DFT results

We ran r2SCAN meta-GGA on F3 Li2 Rb1 (I4/mmm, tetragonal) and found that its Li quadrupolar coupling constant C$_{Q}$ (absolute value) is 0.068 MHz and its highest NQR transition frequency for Li is 0.034 MHz. We ran r2SCAN meta-GGA on Au1 Ir2 La3 Mg3 (P$\bar{6}$2m, hexagonal) and found that its Mg quadrupolar coupling constant C$_{Q}$ (absolute value) is 2.06 MHz and its highest NQR transition frequency for Mg is 0.548 MHz. When Ca2 Mn1 O6 Sc1 (P2$_{1}$/c, monoclinic) is calculated with r2SCAN+U, the Mn quadrupolar coupling constant C$_{Q}$ (absolute value) is 7.18 MHz, the highest NQR transition frequency for Mn is 2.09 MHz, the principal component of the electric field gradient at the scandium site is -0.57 ×10²¹ V/m², the η$_{Q}$(Sc) is 0.92, the Sc quadrupolar coupling constant C$_{Q}$ (absolute value) is 3.01 MHz and the highest NQR transition frequency for Sc is 0.587 MHz. When Cl6 In1 Rb1 Sn1 (P312, trigonal) is calculated with r2SCAN+rVV10, the Cl quadrupolar coupling constant C$_{Q}$ (absolute value) is 19.2 MHz and the highest NQR transition frequency for Cl is 10.6 MHz.